DFT results

According to r2SCAN meta-GGA, the chromium titanium selenide CrTi₂Se₄ (space group C2/m, monoclinic) (remark: metallic, and in good metals electrons carry most of the heat) has a bulk over shear modulus of 1.61, a longitudinal sound speed of 4.73 km/s, a transverse sound speed of 2.76 km/s, a mean sound speed of 3.06 km/s, a Debye temperature of 334 K and a minimum lattice thermal conductivity of 0.77 W/(m K).

According to r2SCAN meta-GGA, TiTaGeC (space group P6̄m2, hexagonal) (remark: metallic, and in good metals electrons carry most of the heat) has a bulk over shear modulus of 2.55, a longitudinal sound speed of 5.53 km/s, a transverse sound speed of 2.81 km/s, a mean sound speed of 3.15 km/s, a Debye temperature of 392 K and a minimum lattice thermal conductivity of 1.1 W/(m K).